First-principles data

Task: estimate the PBEsol+DMFT result for a cobalt dopant on an iron site in LaCrFeP2 (space group #119) (1 in every 5 substituted).
Answer: largest lasting moment of a d shell in the paramagnet 1.536 μB and largest instantaneous moment of a d shell 2.446 μB